We ran DFT-r2SCAN on AlBFKO3 [P321, no. 150] and found that its volume of the unit cell (Z = 2) is 190.0 Å³. We ran PET-OMat-S (machine-learned potential) on AuAg2 [Immm] and found that its volume of the conventional unit cell (Z = 2) is 106.9 Å³. When Br4CaCs2 [I4/mmm, no. 139] is calculated with r2SCAN+rVV10, the unit-cell volume (Z = 2) is 563.9 Å³. We ran DFT-r2SCAN on LiNa7O4 [P-43m, no. 215] and found that its cell volume is 158.3 Å³ and its number of formula units Z is 1. We ran PET-MAD-S 1.6 (machine-learned potential) on Al4CuPt [R-3m, no. 166] and found that its unit-cell volume (hexagonal axes) is 299.7 Å³ and its number of atoms in the cell is 18. We ran DFT-PBEsol on Hf2K3Te6Zr [Cm, no. 8] (remark: doubtful: it relaxed to a cell whose proportions differ from the given one's by over 8%) and found that its unit cell volume is 719.5 Å³, its number of atoms in the cell is 24 and its volume per atom is 29.98 Å³. When CoHfInIr [Imm2, no. 44] is calculated with DFT-PBEsol, the conventional cell volume (Z = 2) is 126.9 Å³ and the volume per atom is 15.87 Å³. When ScZrIr2 [P4/mmm] is calculated with OFR2, the unit cell volume is 67.95 Å³ and the number of formula units Z is 1. We ran DFT-r2SCAN on Be2GeO4 [R-3, no. 148] and found that its conventional cell volume (hexagonal axes) is 1188 Å³ and its number of atoms in the cell is 126. When As2In6N3P [P31m, no. 157] is calculated with DFT-PBEsol, the volume of the unit cell (Z = 1) is 250.2 Å³. We ran DFT-r2SCAN on Mg8Pd2Pt [Immm] and found that its cell volume V (22 atoms) is 401.5 Å³ and its volume per atom is 18.25 Å³. When ordered Mg0.25Zn0.75O [Cm, no. 8] is calculated with PW91, the volume of the unit cell (16 atoms) is 197.4 Å³. When Cd2LiPt3 [P4/mmm, no. 123] is calculated with DFT-PBEsol, the unit-cell volume (6 atoms) is 91.56 Å³. We ran DFT-r2SCAN on CaGa2 [R-3m, no. 166] and found that its unit cell volume (hexagonal axes) is 220.9 Å³, its number of atoms in the cell is 9 and its volume per atom is 24.55 Å³. We ran DFT-r2SCAN on Ga2La7Ru2 [Imm2, no. 44] and found that its cell volume V (22 atoms) is 635.4 Å³ and its volume per atom is 28.88 Å³. We ran r2SCAN+U on Ni16ZrSi15O48 [P1] and found that its unit cell volume (Z = 1) is 838.4 Å³. We ran DFT-PBEsol on RbNaAl2Si2 [P4mm] and found that its volume of the unit cell (6 atoms) is 147.4 Å³. When TaNO [C2/m] is calculated with AM05, the conventional cell volume is 321.5 Å³, the number of atoms in the cell is 24 and the volume per atom is 13.40 Å³. We ran MACE-MPA-0 (machine-learned potential) on BaO6RuSrZr [Cm, no. 8] and found that its unit cell volume is 280.2 Å³ and its number of atoms in the cell is 20. We ran DFT-r2SCAN on β-MgMoO4 [C2/m] and found that its cell volume is 642.2 Å³ and its number of formula units Z is 8. When AlAsBN [P3m1, no. 156] is calculated with PET-OMat-S (machine-learned potential), the cell volume V is 50.74 Å³ and the number of formula units Z is 1. We ran DFT-r2SCAN on N2SiSr [P2_1/c, no. 14] and found that its volume of the unit cell is 220.3 Å³, its number of formula units Z is 4 and its volume per atom is 13.77 Å³. We ran DFT-r2SCAN on B2Ge2Ir6Sn3 [P-62m, no. 189] and found that its unit-cell volume (Z = 1) is 206.4 Å³. When HoNiSb [F-43m] is calculated with PBE+D3, the cell volume is 244.6 Å³ and the number of formula units Z is 4.